According to rev-vdW-DF2, tetragonal SrHg2Sn2 [I4/mmm] has a formation energy from the elements of -0.28 eV per atom. At the DFT (r2SCAN) level, orthorhombic Na2Li2B2O5(100) [Cmcm] (outermost layer Na2Li2B2O5, subsurface Na2Li2B2O5, from the bulk band edges) shows a surface electron affinity of 0.70 eV.